formula; space group; functional; heat capacity at constant pressure at 300 K by a learned potential [J/(mol K)]; expt.
orthorhombic Ca₂MgNi₃N₃; No. 38; a learned potential, quasi-harmonic to first order, at constant pressure, on a structure that the potential relaxed and DFT didn't; 180.9; -
tetragonal NbV₂P; No. 131; a learned potential, quasi-harmonic to first order, at constant pressure, on a structure that the potential relaxed and DFT didn't; 91.2; -
hexagonal CaPdZn; No. 189; PET-OMAD, quasi-harmonic to first order, at constant pressure (on a structure that the potential relaxed and DFT didn't); 74.1; -
hexagonal Sc₂Zr₃Sn₃B; No. 193; a learned potential, quasi-harmonic to first order, at constant pressure, on a structure that the potential relaxed and DFT didn't; 207.0; -
orthorhombic Dy₃Hg₂TlSn₂; No. 63; a learned potential, quasi-harmonic to first order, at constant pressure, on a structure that the potential relaxed and DFT didn't; 201.6; -
cubic LaB₆; No. 221; PET-OMat, quasi-harmonic to first order, at constant pressure (on a structure that the potential relaxed and DFT didn't); 98.7; heat capacity = 96.9 J/(mol K) (298.15 K)
NiAlSi2; P3m1; a learned potential, quasi-harmonic to first order, at constant pressure, on a structure that the potential relaxed and DFT didn't; 86.0; -
monoclinic SrPbLaF₇; No. 8; PET-MAD, quasi-harmonic to first order, at constant pressure (on a structure that the potential relaxed and DFT didn't); 228; -